DFT results

According to r2SCAN+rVV10, ZrCaI₆ (space group #15) has a mean Bader basin volume (Ca) of 14.3 Å³, a mean Bader basin volume (Zr) of 14.3 Å³ and a mean Bader basin volume (I) of 49.5 Å³.
According to r2SCAN+rVV10, C₁₃H₁₆N₂S (space group #2) has a mean Bader basin volume (C) of 10.1 Å³, a mean Bader basin volume (H) of 6.6 Å³, a mean Bader basin volume (N) of 12.1 Å³ and a mean Bader basin volume (S) of 31.0 Å³.